First-principles data

compound & space group & functional & result \\
\hline
rhombohedral bismuth selenide & - & r²SCAN+D4 & volume of the unit cell (hexagonal axes, 15 atoms) 440.6 Å³; volume per atom 29.37 Å³ \\
K2MgF4 & I4/mmm & rev-vdW-DF2 & unit-cell volume 209.3 Å³; number of formula units Z 2 \\
orthorhombic As2Ga4InP3 & Imm2 & GGA-PBEsol & volume of the unit cell 442.1 Å³; number of formula units Z 2 \\
orthorhombic Cd4LaPd & Cmcm & GGA-PBE & volume of the unit cell (Z = 4) 578.6 Å³ \\
CsPbCl3 & Cmcm & GGA-PBEsol & volume of the unit cell (Z = 4) 661.0 Å³; volume per atom 33.05 Å³ \\
tetragonal Ru5Si4Ta & P4/mmm & HSE & conventional cell volume 128.4 Å³; number of formula units Z 1 \\
orthorhombic AlAs2In3P2 & Cmm2 & MACE-MPA-0 (machine-learned potential) & volume of the conventional unit cell 421.9 Å³; number of formula units Z 2 \\
tetragonal magnesium boron nitride & P4/mmm & GGA-PBEsol & volume of the conventional unit cell (Z = 1) 74.51 Å³ \\